Computed values

Within r2SCAN+rVV10 with HSE06 band edges, rhombohedral Cs2O(0001)/tetragonal SnO2(101) is found to have a valence offset (film less substrate) of 2.73 eV and a conduction offset (film less substrate) of 2.14 eV. Within r2SCAN+D3(BJ)-ATM, KRb3Pt2H4 (P-4m2) is found to have a lowest optical phonon at the zone centre (negative if imaginary) of 36.21 cm⁻¹, a mean electronic relative permittivity of 3.263, a long-wavelength refractive index (mean over directions) of 1.806 and a birefringence (extraordinary less ordinary index) of -0.014. Within r2SCAN+rVV10, Cs3Ho2TmSe6 (C2/m) is found to have an electron mass (along b) of 0.42 m_e, an electron mass (along a) of 0.42 m_e and an electron mass (normal to the ab plane) of 0.54 m_e. Within DFT (r2SCAN), BaAu2GaSn (P4/nmm) is found to have a mean Bader charge (Ba) of 1.33 e, a mean Bader charge (Au) of -0.96 e, a mean Bader charge (Ga) of 0.40 e and a mean Bader charge (Sn) of 0.19 e. Within r2SCAN+rVV10 and r2SCAN, Se2S (C2) is found to have a strongest Raman line of 331 cm-1, a strongest Raman line percent of area of 29, a strongest Raman line efficiency of 7900 ×10⁻⁹ per cm per sr, a total Raman efficiency of 27000 ×10⁻⁹ per cm per sr and a mean electronic permittivity of 8.19. Within r2SCAN shifted to the HSE06 gap, RbScF4 (Cmcm) is found to have a refractive index at long wavelengths of 1.43, an electronic permittivity of 2.04, a refractive index at 589 nm of 1.44, a birefringence at long wavelengths of 0.024, a birefringence at 589 nm of 0.025 and a Abbe number of 86. Within r2SCAN+rVV10, a B1 NdTe(100)/B1 CdO(100) stack is found to have a shortest distance across of 2.22 Å and an interface dipole of -0.59 eV. Within r2SCAN+U, terbium chromate(V) (TbCrO4) (I4_1/a) is found to have an electron density of states mass of 2.2 m_e, an effective density of conduction states at 300 K of 8.1e+19 per cm³, a distance to the next conduction band of its spin of 0.97 eV, a hole mass of 5.0 m_e, a hole density of states mass of 12 m_e and an effective density of valence states at 300 K of 1.1e+21 per cm³. nickel(II) niobate (NiNb2O6) (P321) was studied in r2SCAN+U, where its energy above hull equals 17 meV/atom and its density equals 5.71 g/cm³. SrLa2Ta2N6 (I4/mmm) (absolute temperature 300 K) was studied in DFT (r2SCAN), where its cubic forces at classical thermal displacements percent of harmonic equals 13, its four phonon percent of heat carrying phonons scattering equals 14 and its tunnelling percent of conductivity equals 8. Within DFT (r2SCAN), LaRh2PtB (P4/mmm) is found to have a field gradient's asymmetry (B) of 0.00. Within DFT (r2SCAN), ErMgSn (I4/mmm) is found to have a plasma energy (a) of 3.6 eV and a plasma energy (c) of 2.2 eV. CsRbTeCl2F4 (P-1) was studied in DFT (r2SCAN), where its shear modulus equals 5 GPa and its Young's modulus equals 12 GPa. Rb2SrCeBr8 (P2/m) was studied in r2SCAN+rVV10, where its volume equals 39.8 Å³ per atom. Within r2SCAN+rVV10, Ge4TeSe3 (110) (Pmn2_1) (top layer Se, then Ge, from the bulk band edges) is found to have a surface electron affinity of 4.04 eV. Be3Au on a-Al2O3 was studied in r2SCAN with HSE06 band edges (remark: a learned potential made the glass; doubtful), where its hole barrier equals 4.385 eV. Within DFT (r2SCAN), Ti2Cu3Ag3 (Pmm2) (1:1 superlattice) is found to have an energy of formation of 0.08 eV per atom. Within DFT (r2SCAN), Ti4TaCo (Cmmm) is found to have a reflectance (450 nm) of 54 %, a reflectance (550 nm) of 55 %, a reflectance (633 nm) of 55 % and a reflectance (650 nm) of 55 %. C5H4O3 (P2_1/c) (at 8 GPa) was studied in vdW-DF2, where its mean electron mass equals 2.35 electron masses. Within r2SCAN + SOC, electron carriers in orthorhombic zinc silicon nitride is found to have a highest power factor over relaxation time (300 K) of 2.4 ×10¹⁰ W/(m K² s), a highest power factor over relaxation time (600 K) of 6.6 ×10¹⁰ W/(m K² s) and a highest power factor over relaxation time (900 K) of 12 ×10¹⁰ W/(m K² s). Within DFT-PBEsol, a neutral In monovacancy in Sc3Pt4In (R-3m) (32-atom supercell) is found to have a density of states within about 0.4 eV of the Fermi level of 0.522 states/eV per atom. Cd6HgS6Se (R3m) was studied in PET-OMat-S (machine-learned potential), where its shear modulus (Hill average) equals 17.22 GPa, its Young's modulus (Hill average) equals 46.44 GPa, its elastic constant C11 equals 79.31 GPa, its elastic constant C12 equals 39.17 GPa, its elastic constant C13 equals 34.50 GPa and its elastic constant C33 equals 85.17 GPa. LaGa2 (10-10) (P6/mmm) (top layer half a plane of La, then Ga) was studied in DFT (r2SCAN), where its work function equals 2.64 eV. Fe3Au (110) (P4/mmm) was studied in DFT (r2SCAN), where its work function equals 4.60 eV. Within r2SCAN+rVV10, Ba2AlPuS5 (Cmc2_1) is found to have a mean Bader basin volume (Ba) of 26.0 Å³, a mean Bader basin volume (Al) of 5.6 Å³, a mean Bader basin volume (Pu) of 20.5 Å³ and a mean Bader basin volume (S) of 32.0 Å³. CrPdPt6 (P4/mmm) was studied in DFT (r2SCAN), where its plasma frequency equals 5.20 eV, its rms Fermi velocity equals 3.55 ×10⁵ m/s, its resistivity times mean free path equals 7.27 ×10⁻¹⁶ Ω m², its lowest plasma frequency equals 4.45 eV, its highest plasma frequency equals 5.54 eV and its resistivity times mean free path along best axis equals 6.60 ×10⁻¹⁶ Ω m². Within DFT (r2SCAN), Zr4NbTe4 (I4/m) is found to have a states at the Fermi level per eV per atom of its element (Zr 4d) of 0.77, a states at the Fermi level per eV per atom of its element (Nb 4d) of 0.46, a states at the Fermi level per eV per atom of its element (Te 5s) of 0.004 and a states at the Fermi level per eV per atom of its element (Te 5p) of 0.083. Within DFT (r2SCAN), TiW (Pmmn) is found to have a nearest neighbours (Ti–W) of 2.67 Å and a nearest neighbours (W–W) of 2.68 Å. Within Boltzmann equation in PET-MAD, on a structure that the potential relaxed and DFT didn't, magnesium ditelluride (MgTe2) (Pbca) (temperature: 300) is found to have a share of the lattice thermal conductivity that is tunnelling between modes at 300 K by the Boltzmann equation in a learned potential of 4.00 %, a share of the heat-carrying phonons' scattering that is by four-phonon collisions at 300 K by the Boltzmann equation in a learned potential of 14.0 %, a free path beyond which half of the heat is carried at 300 K by the Boltzmann equation in a learned potential of 30.8 nm, a lattice thermal conductivity along a at 300 K by the Boltzmann equation in a learned potential of 3.11 W/(m K), a lattice thermal conductivity along b at 300 K by the Boltzmann equation in a learned potential of 3.00 W/(m K) and a lattice thermal conductivity along c at 300 K by the Boltzmann equation in a learned potential of 2.74 W/(m K). LaCr2C2 (Fddd) was studied in DFT (r2SCAN), where its states at the Fermi level equals 0.41 per eV per atom. The (001) surface of copper(II) hexafluorotitanate (CuTiF6) (P-1) (top layer half a plane of Cu, then 3 F) was studied in DFT (r2SCAN), where its outer atoms move out from slab middle (Cu) equals -2.24 Å. Within DFT (r2SCAN), Sr3TiNb4O15 (Pc) is found to have a field gradient Vzz (Ti) of 3.64 ×10²¹ V/m², a field gradient's asymmetry (Ti) of 0.34, a quadrupole coupling size (Ti) of 21.8 MHz and a highest NQR line (Ti) of 4.61 MHz.